Simulation summary

Calculations on Sr$_{2}$LaAg$_{2}$ (space group P4/mbm) with r2SCAN yield an E$_{form}$ of -0.17 eV atom⁻¹.

With r2SCAN+rVV10, we obtain for PrOBr (space group P4/nmm) an E$_{form}$ of -3.19 eV atom⁻¹.

Calculations on GaAl$_{3}$N$_{2}$P$_{2}$ (space group P3m1) with HSE06 (remark: doubtful: it includes the strain energy of another functional's geometry) yield an E$_{form}$ of -0.57 eV atom⁻¹.

Calculations on MnFeCoSi (space group F$\bar{4}$3m) with r2SCAN yield an E$_{form}$ of -0.31 eV atom⁻¹.

With r2SCAN, we obtain for LiMgHf (space group P4/nmm) an E$_{form}$ of -0.01 eV atom⁻¹.

Calculations on BaBi2Ta2O9 (space group Cmc21) with r2SCAN yield an E$_{form}$ of -2.58 eV atom⁻¹.

Calculations on RbPbCl$_{3}$ (space group R$\bar{3}$c) with r2SCAN yield an E$_{form}$ of -1.74 eV atom⁻¹.

With HSE06, we obtain for Ti$_{3}$Zn$_{2}$Si (space group P4/mmm) an E$_{form}$ of -0.30 eV atom⁻¹.

Calculations on PbSnSe$_{3}$ (space group Pnma) with r2SCAN+rVV10 yield an E$_{form}$ of -0.42 eV atom⁻¹.

Experiment gives CaMgSiO4 (Pnma) a formation enthalpy of -2251 kJ/mol (monticellite, 298 K). Calculations on monticellite (CaMgSiO4) (space group Pnma) with rVV10 yield an E$_{form}$ of -3.13 eV atom⁻¹.

Calculations on C$_{13}$H$_{10}$N$_{2}$O$_{8}$ (space group P$\bar{1}$) with r2SCAN+rVV10 yield an E$_{form}$ of -0.54 eV atom⁻¹.

With r2SCAN, we obtain for Ca$_{2}$Ag$_{3}$InSn$_{4}$ (space group P$\bar{4}$m2) an E$_{form}$ of -0.31 eV atom⁻¹.

With r2SCAN, we obtain for BaMg$_{6}$AgAu$_{3}$ (space group Amm2) an E$_{form}$ of -0.49 eV atom⁻¹.

Calculations on shandite-type Co$_{3}$Sn$_{2}$S$_{2}$ with PBEsol yield an E$_{form}$ of -0.45 eV atom⁻¹.

With PBEsol, we obtain for BaMoSe$_{4}$ (space group I4$_{1}$/a) an E$_{form}$ of -0.77 eV atom⁻¹.

With revPBE, we obtain for tetradymite-type Sb2Te2Se (space group R-3m) (remark: it relaxed far from the starting structure) an E$_{form}$ of -0.19 eV atom⁻¹.

With r2SCAN, we obtain for Li$_{2}$PaNpS$_{4}$ (space group P2/m) an E$_{form}$ of -1.79 eV atom⁻¹.

With r2SCAN, we obtain for Ta$_{3}$GaSi (space group Pmc2$_{1}$) an E$_{form}$ of -0.52 eV atom⁻¹.

With PBEsol, we obtain for Rb2K2Cd2SnSi (space group Amm2) an E$_{form}$ of -0.10 eV atom⁻¹.

Calculations on SrPt$_{2}$In$_{4}$ (space group Pnma) with r2SCAN yield an E$_{form}$ of -0.70 eV atom⁻¹.

Calculations on C$_{10}$H$_{9}$ClN$_{2}$O$_{4}$ (space group Pc) with r2SCAN+rVV10 yield an E$_{form}$ of -0.07 eV atom⁻¹.

With vdW-DF-C09, we obtain for Y3Au3Ag3Al2Ga (space group Imm2) (remark: doubtful: it includes the strain energy of another functional's geometry) an E$_{form}$ of -0.58 eV atom⁻¹.

Calculations on HfTaSi$_{2}$O$_{7}$ (space group C2) with rSCAN (remark: doubtful: it includes the strain energy of another functional's geometry) yield an E$_{form}$ of -2.86 eV atom⁻¹.

With HSE06, we obtain for ScAu$_{4}$Zn$_{3}$ (space group P4/mmm) (remark: doubtful: it includes the strain energy of another functional's geometry) an E$_{form}$ of -0.42 eV atom⁻¹.